Calculated properties

According to r²SCAN+rVV10, RbTcF4 (space group C2/c, monoclinic) has a density of 4.34 g/cm³ and a cohesive energy of 4.36 eV/atom.
At the DFT (r2SCAN) level, C15 YFe2 (space group Fd-3m) shows a density of 6.68 g/cm³, an energy above competing phases of 56 meV/atom, a cohesive energy of 4.44 eV/atom and a states at Fermi level of 1.14 per eV per atom.
According to r²SCAN+U, NaAgFe2O4 (space group P21, monoclinic) has a density of 4.63 g/cm³ and an energy above competing phases of 40 meV/atom.
At the r²SCAN+U level, LiCoSO3F3 (space group P-1, triclinic) shows a density of 2.66 g/cm³ and an energy above competing phases of 67 meV/atom.
At the DFT (PBE) level, BaEuSiO4 (space group Cm, monoclinic) shows a density of 5.64 g/cm³, a cohesive energy of 5.90 eV/atom and a states at Fermi level of 0.05 per eV per atom.
At the r²SCAN+rVV10 level, NaNi2F6 (space group P63/mcm) shows a density of 3.83 g/cm³ and a cohesive energy of 4.13 eV/atom.
At the r²SCAN+rVV10 level, ordered ZrBr1.5Cl0.5 (space group Pm, monoclinic) shows a density of 5.14 g/cm³, an energy above competing phases of 20 meV/atom and a cohesive energy of 4.58 eV/atom.
At the DFT (r2SCAN) level, MgCu4As2 (space group R-3m) shows a density of 6.87 g/cm³, an energy above competing phases of 67 meV/atom, a cohesive energy of 3.42 eV/atom and a states at Fermi level of 0.21 per eV per atom.
At the DFT (PBEsol) level, TaNb3Ru4Sb4 (space group P-43m, cubic) shows a density of 9.775 g/cm³, a mean distance to the nearest neighbour of 2.650 Å, a lattice constant a of 6.122 Å, a mean distance from Ta to its 4 nearest neighbours of 2.648 Å and a mean distance from Nb to its 4 nearest neighbours of 2.652 Å.
At the r²SCAN+rVV10 level, K2TlAsS3 (space group P213, cubic) shows a density of 3.85 g/cm³, an energy above competing phases of 18 meV/atom and a cohesive energy of 3.22 eV/atom.
According to DFT (r2SCAN), Rh2MnSi (space group Fm-3m) has a density of 9.12 g/cm³, a cohesive energy of 5.44 eV/atom and a states at Fermi level of 0.271 per eV per atom.
According to DFT (r2SCAN), CaMn2B6 (space group Immm, orthorhombic) has a density of 4.30 g/cm³, a cohesive energy of 5.53 eV/atom and a states at Fermi level of 0.224 per eV per atom.